Ca5Cd2 [Ibam] / r2SCAN / heat of formation -0.20 eV per atom
ordered Ba3As0.5P1.5 [R3, no. 146] / r²SCAN+rVV10 shifted to the HSE06 gap / refractive index n (λ → ∞) 2.61 / optical dielectric constant 6.82 / refractive index n (λ = 589 nm) 3.50 / Δn(λ → ∞) 0.134 / birefringence at 589 nm 0.827 / lowest photon energy with direct absorption coefficient α_dir ≥ 1 μm⁻¹ 1.70 eV
Li2Pb3NpS6 [C2/m, no. 12] / r2SCAN / E above hull 15 meV per atom / cohesive energy 3.98 eV per atom / density 6.22 g/cm^3 / energy of formation including the spin-orbit interaction -1.108 eV per atom
C10H12F6FeN4O6S2 [P-1] / r²SCAN+rVV10 / elastic constant C24 -3.9 GPa / elastic constant C25 -2.0 GPa / elastic constant C26 3.1 GPa / elastic constant C34 -3.4 GPa / elastic constant C35 2.4 GPa / elastic constant C36 -0.2 GPa
Lu3U2O10 [C2/m, no. 12] / r²SCAN+U / electron m* at 2° relative to the a–b plane normal 1.4 m_0 / electron effective mass along [010] 2.4 m_0
a-Si-H-N (28 at.% H and 27 at.% N, balance Si, 1.981 g/cc) / r²SCAN+rVV10 (remark: a learned potential made the glass) / cv (harmonic, 500 K) 1.10 J/g·K / cv (harmonic, 600 K) 1.17 J/g·K
La2Ag4InAl3 [P-4m2, no. 115] / r2SCAN / N(EF) 0.62 per eV per atom
NbVMo6 [Amm2, no. 38] / r2SCAN / bare Drude plasma energy 7.10 eV / lowest principal unscreened plasma frequency 6.93 eV / lowest bulk plasmon energy 11.17 eV / −ε1/ε2 at 633 nm 0.03 / αs (opaque sample) 33 % / luminous transmittance of a 10 nm thick film 14 %